First-principles data

At the r2SCAN level, CuMgVO4 (Cmcm) shows a vibrational entropy S_vib at T = 50 K of 12.6 J/(mol K), a vibrational entropy S_vib at T = 100 K of 39.2 J/(mol K), a vibrational entropy S_vib at T = 200 K of 95.9 J/(mol K), a vibrational entropy S_vib at T = 298 K of 144.2 J/(mol K), a vibrational entropy S_vib at T = 600 K of 247.8 J/(mol K) and a vibrational entropy S_vib at T = 1000 K of 332.5 J/(mol K).